DFT results

We ran MS2 on MoP2 (P6/mmm) and found that its N(E) within ~0.2 eV of E_F is 0.596 states/eV per atom. When CaPtZn2Ga (Imm2) is calculated with DFT (r2SCAN), the B_0 is 81 GPa. We ran HSE06 with spin–orbit coupling on rock-salt YSb (Fm-3m) and found that its S (undoped, 300 K) is -9 uV/K, its S (undoped, 600 K) is -16 uV/K and its S (undoped, 900 K) is -22 uV/K. We ran DFT (PBEsol) on ordered Ga0.5Al0.5O (R-3m, #166) (+2.4% uniaxial strain along [1-100], other dimensions held) (remark: without LO-TO splitting) and found that its top zone-centre optical mode is 683 cm^-1. We ran r2SCAN+rVV10 shifted to the HSE06 gap on CsYSnBr6 (P312, #149) and found that its absorption threshold for vertical transitions at α = 1 μm⁻¹ is 4.17 eV, its calculated absorption threshold measured from the band-gap energy is 0.00 eV, its absorption threshold for vertical transitions at α = 10 μm⁻¹ is 4.24 eV, its absorption coefficient at 589 nm from direct transitions is 0.00 per μm and its ideal PCE at 0.5 μm absorber thickness (direct transitions only) is 0.0 %. We ran DFT (r2SCAN) on CaCoP (P213) and found that its mean atoms-in-molecules (AIM) charge on Ca is 1.37 e, its mean atoms-in-molecules (AIM) charge on Co is -0.35 e and its mean atoms-in-molecules (AIM) charge on P is -1.02 e. We ran DFT (r2SCAN) on Mo2Ru5 (R-3m, #166) and found that its cell parameter a is 2.712 Å, its cell parameter along the c axis is 46.67 Å, its density is 11.68 g/cm³ and its average distance from each atom to its closest neighbor is 2.693 Å. When Be on C's site next to Be on C's site in C (Fd-3m) is calculated with hybrid DFT (HSE06) (remark: shallow levels aren't counted), the highest stable charge state is 1 e and the minimum stable defect charge q is -2 e. When BaIr(PO4)2 (C2/m, #12) is calculated with DFT (r2SCAN), the magnetization M is 0.00 Bohr magnetons per atom. When C5H8ClN3 (C2/m, #12) is calculated with r2SCAN+rVV10, the shear modulus μ is 5.5 GPa, the E-modulus is 14.9 GPa, the Poisson's ratio σ is 0.35, the density is 1.51 g/cm³, the incompressibility K is 14.6 GPa and the universal anisotropy index A^U is 2.3. When a-Ta-Ge-Zn-Al-O (cation ratio Ta:Ge:Zn:Al = 58:25:9:8) is calculated with r2SCAN with HSE06's shift (remark: a learned potential made the glass), the calculated E_g (Tauc) is 4.90 eV and the n at 633 nm is 1.963. When ZrTaO4 (P2_1/c, #14) is calculated with DFT (r2SCAN), the cell volume per atom is 12.3 Å^3/atom. When Ru_Y in YAG (Y3Al5O12) (Ia-3d, #230) is calculated with DD-RSH-CAM, the no-phonon line energy for hole trapping by the defect in charge state -1 is 4.59 eV, the Franck–Condon shift for hole capture at charge -1 is 1.51 eV, the average phonon energy for hole capture in charge state -1 is 57 meV and the lower bound on the Huang–Rhys factor S for hole capture in charge state -1 is 26.5. When Na2LiVF6 (P2_1/c, #14) is calculated with r2SCAN+U, the m_e* (DOS) is 23 m₀, the effective DOS N_c (T = 300 K) is 2.8e+21 per cm³, the splitting between the lowest CB and the next like-spin CB is 0.00 eV, the energy of the opposite-spin conduction band minimum above the CBM is 1.24 eV, the hole eff. mass is 27 m₀ and the hole density-of-states effective mass is 15 m₀. When Ge3Te4 (R-3m) is calculated with vdW-DF3-opt2, the magnetization M is 0.00 Bohr magnetons per atom. When TmNi4B (P6/mmm, #191) is calculated with DFT (r2SCAN), the interband imaginary permittivity ε″ at 3 eV is 11 and the interband imaginary permittivity ε″ at 5 eV is 8.1. When CaSn3Se4 (Pm-3m, #221) is calculated with PET-OMAD-S (machine-learned potential), the isotropic shear modulus μ (Hill approximation) is 23.99 GPa, the Young's modulus (Voigt–Reuss–Hill average) is 62.64 GPa, the max. Γ phonon freq. (computed cell) is 174.3 cm^-1, the energy relative to the composition-weighted average of SnSe and CaSe in their Fm-3m forms is -0.199 meV per atom, the Poisson's ratio (Voigt–Reuss–Hill average) is 0.305 and the aggregate compressional wave velocity V_P is 3.894 km/s. When Mg3Ta2Al18 (Fd-3m) is calculated with DFT (r2SCAN), the spectral reflectance R(λ) at 450 nm is 68 %, the spectral reflectance R(λ) at 550 nm is 66 %, the spectral reflectance R(λ) at 633 nm is 68 % and the spectral reflectance R(λ) at 650 nm is 68 %. When SrRu2Ga2C (P4/mmm) is calculated with DFT (r2SCAN), the number of electrons in occupied 2p states per C atom is 3.1 and the centroid of the occupied C 2p PDOS (E_F = 0) is -4.74 eV. When Lu2Mo4O15 (P2_1/c, #14) is calculated with DFT (r2SCAN), the ΔE(VB1–VB2) is 0.00 eV. When NaLa2TlTe4 (P2/m, #10) is calculated with hybrid DFT (HSE06), the lowest zone-center optical phonon frequency (negative if imaginary) is 37.10 cm^-1. We ran r2SCAN+rVV10 on the (110) surface of LaTiBi3 (Pbcm) and found that its work function φ is 4.19 eV. When a (0001) slab of La2RhAl3 (P6_3/mmc, #194) (outermost layer Rh, subsurface La) is calculated with DFT (r2SCAN), the work function φ is 2.45 eV. We ran DFT (r2SCAN) on TaNb2B6 (P6/mmm, #191) and found that its cell volume per atom is 9.2 Å^3/atom. When RbNaMgO2 (C2/c, #15) (at 20 GPa) is calculated with DFT (r2SCAN), the longest Mg–X distance (X = first-shell neighbor) is 1.920 Å and the volume strain ε_V is -19.25 %. When Pd8InTe2 (C2/m, #12) is calculated with DFT (r2SCAN), the interband imaginary permittivity ε″ at 3 eV is 9.6 and the interband imaginary permittivity ε″ at 5 eV is 5.2. We ran DFT (r2SCAN) on Mg2Pd3In3 (P6_3/mcm, #193) and found that its ⟨V_Bader⟩(Mg) is 5.9 Å³, its ⟨V_Bader⟩(Pd) is 24.7 Å³ and its ⟨V_Bader⟩(In) is 20.8 Å³. We ran DFT (r2SCAN) on kesterite-type Ag2ZnGeS4 and found that its density is 4.66 g/cm³, its energy above the convex hull of competing phases is -14 meV per atom and its cohesive energy of the solid is 3.35 eV per atom. As measured, Ag2ZnGeS4 (tetragonal) has a density of 4.6799 g/cm³ (calculated from X-ray cell). When Zn2(O2)F4 (C2/m, #12) is calculated with r2SCAN+rVV10, the cell volume per atom is 15.1 Å^3/atom. We ran r2SCAN+rVV10 on AuBrF2 (C2/m) and found that its calculated band gap is 1.58 eV. We ran DFT (r2SCAN) on Rb2Hf3OF12 (R-3m, #166) and found that its ω_max is 694 cm^-1, its highest Γ-point LO phonon wavenumber is 692 cm^-1, its arithmetic mean of the phonon frequencies is 277 cm^-1, its T_D derived from the average phonon frequency is 531 K, its widest phononic band gap is 101 cm^-1 and its E_ZPE is 51.4 meV per atom. When TaVIr2Ge2 (Pm, #6) is calculated with hybrid DFT (HSE06), the calculated band gap is 1.22 eV.